According to r2SCAN+rVV10, Np3LiNa2Se6 (space group No. 12) has a valence band effective density of states N_v at 300 K of 4.7e+19 cm^-3, an energy separation to the next valence band of the same spin of 0.09 eV and a depth of the opposite-spin valence-band top below the VBM of 1.71 eV.
At the r²SCAN level, Zn3HgCdS5 (space group No. 6) shows an orientationally averaged effective hole mass (harmonic average) of 0.454 m_e and a formation energy referenced to the R3m phases of Hg2Zn3S5 and Cd2Zn3S5 of -0.323 meV/atom.